| Compound | Symmetry | Case | Method | Remark | Result |
|---|---|---|---|---|---|
| B2CS | I-42d, No. 122 | excess electron self-trapped as a small polaron | DFT (r2SCAN) | no self-trapped carrier was found | polaron binding energy 0.00 eV |
| CsGaS2-mC16 | - | - | r2SCAN+rVV10 | - | mass per unit volume 3.67 g/cm^3; E_hull (compound itself excluded from the hull) 26 meV atom⁻¹; cohesive energy per atom 3.75 eV/atom |
| V3Co2Ga3 | P-62m | - | DFT (r2SCAN) | - | volume 13.0 A^3/atom |
| glassy Zr70Co30 (at.%) | - | - | DFT (r2SCAN) | a learned potential made the glass | mass density ρm 7.088 g/cm^3; mean coordination number (MCN) 12.437; mean bond distance 3.011 angstrom; ΔE_form -0.050 eV/atom |
| thenardite (anhydrous sodium sulfate) | Fddd, No. 70 | p-type transport | r2SCAN+SOC | The holes are so heavy that they may hop rather than move in bands, which the calculation assumes | thermoelectric power at 900 K and a carrier density of 1e+18 cm⁻³ 846 μV K⁻¹; thermoelectric power at 900 K and a carrier density of 1e+19 cm⁻³ 648 μV K⁻¹; thermoelectric power at 900 K and a carrier density of 1e+20 cm⁻³ 449 μV K⁻¹; thermoelectric power at 900 K and a carrier density of 1e+21 cm⁻³ 249 μV K⁻¹ |
| Hf3FeRu2 | P4/mmm, No. 123 | - | DFT (r2SCAN) | - | bare plasma frequency ωpl 3.40 eV; rms electron group velocity at EF 5.55 ×10⁵ m/s; ρ0 × λ 25.3 ×10⁻¹⁶ Ω m²; min. plasma freq. 2.61 eV; plasma frequency along the direction where it is highest 3.74 eV; ρλ product along the best axis 20.7 ×10⁻¹⁶ Ω m² |
| KBiTe2 | R-3m, No. 166 | (11-20) facet, 6.8 Å film | DFT (r2SCAN) | - | E_vac − E_CBM 3.59 eV |
| Sr (0001) (P63/mmc)/V2AlC (0001) (P63/mmc) | - | - | r2SCAN+rVV10 | - | work per unit area to separate the interface into two free surfaces 2.01 J m-2; shortest nearest-neighbour distance across the interface 3.06 angstrom; ΔΦ (Sr relative to V2AlC) -2.14 eV |
| K3P6N11 | P4132, No. 213 | O atom occupying a N lattice site (ON), site 12d at 0.12 0.2 0.45 | DD-RSH-CAM | - | trap level Et − Ev (-1/+1) 4.89 eV; trap depth Ec − Et (-1/+1) 2.06 eV |
| GeRu2O7 | C2221 | - | r2SCAN+rVV10 | - | formation energy per atom -1.32 eV/atom |
| Ba3Cd2Sb4 | C2/m, No. 12 | - | HSE06+SOC | - | intrinsic S at 300 K -22 μV K⁻¹; intrinsic S at 600 K -15 μV K⁻¹; intrinsic S at 900 K -15 μV K⁻¹ |
| HfNi12Al3 | P4/mmm | - | AM05 | - | DOS within ~0.4 eV of EF 0.948 states/eV per atom; spin polarization near EF -14.96 %; maximum local spin moment 0.199 μ_B |
| NbSi4C5 | P3m1, No. 156 | - | vdW-DF-cx | - | computed energy band gap 0.00 eV |
| CeRu2P2 | I4/mmm, No. 139 | - | DFT (r2SCAN) | - | formation energy per atom -1.11 eV/atom |
| Ti3Al7 | C2/m | - | DFT (r2SCAN) | - | dNN(Al–Al) 2.71 angstrom; nearest-neighbour Ti–Al distance 2.72 angstrom |
| CeNi2Al3 | P6/mmm, No. 191 | - | DFT (r2SCAN) | - | ⟨q_Bader⟩(Ce) 1.39 e; ⟨q_Bader⟩(Ni) -1.95 e; ⟨q_Bader⟩(Al) 0.84 e |
| CaZn2P2 (0001) (P-3m1)/WS2 (0001) (P63/mmc) | - | - | r2SCAN+rVV10 | - | work per unit area to separate the interface into two free surfaces 0.36 J m-2; shortest nearest-neighbour distance across the interface 3.00 angstrom; interface dipole Δ 0.24 eV |
| Ti3NbN4 | Pm-3m, No. 221 | - | DFT (r2SCAN) | - | ΔVZP/V_static 0.71 % of volume; mean atomic volume Vat (T = 300 K) 9.94 A^3/atom; ρ(300 K) 6.11 g/cm^3; bulk modulus K0 in the static approximation 302 GPa; bulk modulus of elasticity at 0 K 295 GPa; bulk modulus of elasticity at 300 K 291 GPa |
| layered monoclinic germanium(IV) sulfide | - | - | r2SCAN+SOC | - | VB spin splitting 0.00 meV; valence-band spin-splitting constant 0.00 eV Å; spin splitting ΔCB 0.00 meV; linear spin-splitting coefficient of the conduction band 0.00 eV Å |
| NiSi2 (110) (Fm-3m)/CuBSe2 (101) (I-42d) | - | - | r2SCAN+rVV10 | - | shortest nearest-neighbour distance across the interface 2.25 angstrom; interface dipole Δ -0.01 eV |
| PrNiC2 | Amm2, No. 38 | - | DFT (r2SCAN) | - | Im ε_inter at ħω = 0.5 eV 1.9; Im ε_inter at ħω = 0.75 eV 2.9; Im ε_inter at ħω = 1 eV 5.2; Im ε_inter at ħω = 1.25 eV 8.4; Im ε_inter at ħω = 1.5 eV 16; Im ε_inter at ħω = 2 eV 12 |
| CoGeTe | Pbca, No. 61 | N atom occupying a Te lattice site (NTe) | r2SCAN with HSE06 band edges | - | number of unpaired electrons in the 0 charge state 1 |
| ScZrAu2Ga2 | P-6m2, No. 187 | - | DFT (r2SCAN) | - | Zr NQCC (absolute value) 21.0 MHz; max. NQR freq. (Zr) 6.29 MHz; zz component of the Ga electric-field-gradient tensor in its principal axis system 5.53 ×10²¹ V/m²; asymmetry parameter of the electric field gradient at Ga 0.00; Ga NQCC (absolute value) 22.9 MHz; max. NQR freq. (Ga) 11.4 MHz |
| Zr13Zn2 | P-1, No. 2 | - | DFT (r2SCAN) | - | elastic constant C24 -1.0 GPa; elastic constant C25 -0.3 GPa; elastic constant C26 4.3 GPa; elastic constant C34 -3.9 GPa; elastic constant C35 0.1 GPa; elastic constant C36 -5.7 GPa |
| SbO(PO4) | C2/c, No. 15 | electron carriers | HSE06+SOC | - | thermoelectric power at 600 K and a carrier density of 1e+18 cm⁻³ -521 μV K⁻¹; thermoelectric power at 600 K and a carrier density of 1e+19 cm⁻³ -325 μV K⁻¹; thermoelectric power at 600 K and a carrier density of 1e+20 cm⁻³ -146 μV K⁻¹; thermoelectric power at 600 K and a carrier density of 1e+21 cm⁻³ -43 μV K⁻¹ |
| Ca2Mg3Zn | R-3m | - | DFT (r2SCAN) | - | absorption cross section per particle volume (C_abs/V) for a small sphere immersed in water, 400 to 700 nm 35 μm²/μm³; absorption cross section per particle volume (C_abs/V) for a small sphere immersed in water, 700 to 1350 nm 2.6 μm²/μm³ |
| Lu0.25Gd0.75TaO4 | P2/c | random alloy | DFT (r2SCAN) | - | formation energy per atom -3.51 eV/atom |
| Sc8Ge3Te4Se | R-3m, No. 166 | - | DFT (r2SCAN) | - | nearest-neighbour Sc–Ge distance 2.70 angstrom; nearest-neighbour Sc–Se distance 2.78 angstrom; nearest-neighbour Sc–Te distance 2.94 angstrom |
| YCuO3 | Pbcm | - | DFT (PBEsol) | - | B0 142 GPa |
| Zr3NiPdAuAl3 | P-6, No. 174 | - | DFT (r2SCAN) | metallic, and in good metals electrons carry most of the heat | Pugh's ratio B/G 2.51; longitudinal sound velocity vL 5.41 km/s; shear sound velocity 2.76 km/s; Debye sound velocity vD 3.09 km/s; Debye temperature (ΘD) 355 K; minimum lattice thermal conductivity 0.91 W/m·K |
| LiSr2ScSi2 | Ibam, No. 72 | - | DFT (r2SCAN) | - | nearest-neighbour Sc–Si distance 2.72 angstrom; nearest-neighbour Li–Si distance 2.82 angstrom; nearest-neighbour Sr–Si distance 3.26 angstrom |
| AlAg | P-6m2, No. 187 | 3 + 3 superlattice | DFT (r2SCAN) | - | mass per unit volume 6.742 g/cm^3; nearest-neighbor distance averaged over all atoms 2.800 angstrom; a 2.895 angstrom; c lattice constant 13.73 angstrom; average distance from Al to its 12 nearest neighbors 2.846 angstrom; average distance from Ag to its 12 nearest neighbors 2.883 angstrom |